Calculated properties

BeBr2 in P3121 | DFT (PBE) | volume of the conventional unit cell (9 atoms): 241.5 Å³ | volume per atom: 26.84 Å³
Mo1 S4 Ti1 in P-6m2 | r²SCAN+D3(BJ) | volume of the conventional unit cell (Z = 1): 110.6 Å³
As1 Ca1 Fe2 P1 in I4mm | DFT (PBE) | volume of the conventional unit cell: 155.4 Å³ | number of formula units Z: 2 | volume per atom: 15.54 Å³
F8 In1 Nb1 in Amm2 | r²SCAN+D3(BJ) | volume of the conventional unit cell: 244.6 Å³ | number of formula units Z: 2
Ge1 Mo1 S4 in Imma | DFT (PBEsol) | volume of the conventional unit cell (24 atoms): 465.2 Å³ | volume per atom: 19.38 Å³
fluorite-type LuH2 in Fm-3m | DFT (PBEsol) | volume of the conventional unit cell: 122.3 Å³ | number of atoms in the cell: 12 | volume per atom: 10.19 Å³
Cs2BaS2 in Ibam | r²SCAN+rVV10 | volume of the conventional unit cell: 856.6 Å³ | number of formula units Z: 4
Cu4 Ga1 La1 in Cmmm | r²SCAN+SOC | volume of the conventional unit cell (12 atoms): 193.2 Å³